{"compound": "MgIn2Ga4", "space_group": "Cmmm", "method": "DFT (r2SCAN)", "ΔEf [eV atom⁻¹]": 0.02}
{"compound": "BaMgSn", "space_group": "P63/mmc", "method": "DFT (r2SCAN)", "energy above hull (E_hull) [meV per atom]": 66, "E_coh per atom [eV atom⁻¹]": 2.97, "density [g/cc]": 4.43, "spin-orbit-corrected formation energy per atom [eV atom⁻¹]": -0.635}
{"compound": "C16H14S4", "space_group": "P21/c", "method": "r2SCAN+rVV10", "C 2p PDOS per atom integrated over occupied states": 3.1, "H 1s PDOS per atom integrated over occupied states": 0.7, "H 1s-band center vs. VBM (occupied states) [eV]": -5.85, "S 3p PDOS per atom integrated over occupied states": 4.2, "S 3p-band center vs. VBM (occupied states) [eV]": -2.43}
{"compound": "SrPt2SnGe", "space_group": "P4/nmm, tetragonal", "system": "recoil-free γ-ray resonance absorption by tin-119", "method": "DFT (r2SCAN)", "isomeric shift of Sn referred to CaSnO3 or SnO2 [mm/s]": 1.71, "nuclear quadrupole splitting of Sn [mm/s]": 1.02, "electric field gradient Vzz at Sn [×10²¹ V/m²]": -12.3, "η of the EFG at Sn": 0.00}